Compound; Symmetry; Theory; Remark; Result
orthorhombic Ni5Pt6P; Immm; r²SCAN; -; "unit-cell volume 318.5 Å³; number of atoms in the cell 24"
Rn; Im-3m; LDA; -; cell volume (2 atoms) 112.0 Å³
orthorhombic Mo2NiCuAl4; Amm2; r²SCAN; -; "unit cell volume 219.3 Å³; number of formula units Z 2"
trigonal Ba2Au12Ga7; P-3; r²SCAN; -; "volume of the conventional unit cell 423.4 Å³; number of formula units Z 1; volume per atom 20.16 Å³"
orthorhombic InGaO3; Pnma; GGA-PBEsol; -; "unit cell volume 211.3 Å³; number of formula units Z 4"
tetragonal Sr2Li2CoO2S2; I4/mmm; MACE-MPA-0 (machine-learned potential); doubtful: it relaxed to a cell whose proportions differ from the given one's by over 8%; cell volume V (Z = 2) 290.6 Å³
Ca2In17; R-3m; r²SCAN; -; "volume of the conventional unit cell (hexagonal axes) 1541 Å³; number of formula units Z 3; volume per atom 27.04 Å³"
rhombohedral BeSnAs2; R3m; BLYP+D3(BJ); -; unit cell volume (hexagonal axes, Z = 3) 265.5 Å³
orthorhombic YPtZn4; Cmcm; r²SCAN; -; "volume of the conventional unit cell (24 atoms) 419.0 Å³; volume per atom 17.46 Å³"
trigonal PbYPuO6; P-31c; r2SCAN+U; -; "unit cell volume 289.1 Å³; number of formula units Z 2"
tetragonal InAl2P3; I-4m2; PET-OMat-S (machine-learned potential); -; "cell volume (Z = 2) 270.6 Å³; volume per atom 22.55 Å³"
orthorhombic TeO2; Ima2; r²SCAN; -; "conventional cell volume (24 atoms) 402.0 Å³; volume per atom 16.75 Å³"
rhombohedral Sc2CO; R-3m; r²SCAN; -; volume of the conventional unit cell (hexagonal axes, 12 atoms) 143.6 Å³
monoclinic Cu5MnO4; P2_1/c; r2SCAN+U; -; unit cell volume (Z = 8) 967.2 Å³
monoclinic La4O4NF; P2/m; r²SCAN; -; cell volume (10 atoms) 169.7 Å³
monoclinic La2NiAuZn; P2_1/m; r²SCAN; -; "unit-cell volume 229.9 Å³; number of formula units Z 2"
tetragonal Ca2BrCl3; P4_2nm; r2SCAN+rVV10; -; "unit cell volume 316.8 Å³; number of formula units Z 2"
rhombohedral RaSrSTe; R3m; rVV10; -; volume of the unit cell (hexagonal axes, Z = 3) 444.1 Å³
tetragonal YTaO4; P-4m2; GGA-PBE; -; "cell volume V 69.46 Å³; number of atoms in the cell 6"
hexagonal Sc5In; P-62m; r²SCAN; -; "cell volume (Z = 1) 143.6 Å³; volume per atom 23.94 Å³"
monoclinic Sr2MgB2O6; C2/m; PET-MAD-S 1.6 (machine-learned potential); -; "conventional cell volume 248.4 Å³; number of atoms in the cell 22"
orthorhombic CoMn2O4; Cmcm; r2SCAN+U; -; "unit-cell volume 272.7 Å³; number of atoms in the cell 28"
AlB2-type HfB2; -; GGA-PBEsol; -; "unit-cell volume 29.20 Å³; number of atoms in the cell 3"
tetragonal In2SbTe; P4/mmm; HISS; -; "conventional cell volume (Z = 1) 113.7 Å³; volume per atom 28.43 Å³"
CoAl6Ge2; P-6; MACE-MPA-0 (machine-learned potential); -; conventional cell volume (Z = 1) 148.4 Å³
tetragonal CuBeP; P4/nmm; r²SCAN; -; "conventional cell volume 74.82 Å³; number of atoms in the cell 6"
Sc4Te3; R-3m; LDA; -; volume of the conventional unit cell (hexagonal axes, 21 atoms) 510.6 Å³
Ta2O5; Pmmn; r²SCAN; -; "unit cell volume 194.2 Å³; number of atoms in the cell 14"
orthorhombic CSi2Ge3; Imm2; HSE; -; unit-cell volume (12 atoms) 213.9 Å³
cubic Li2SrEuF6; Fm-3m; r²SCAN; -; cell volume (Z = 4) 445.2 Å³
Zr2CuGe; P4/mmm; HSEsol; -; "unit-cell volume 69.59 Å³; number of atoms in the cell 4"
Ca3YPt4; I4/mmm; r2SCAN+D3(BJ); -; unit-cell volume (Z = 2) 327.0 Å³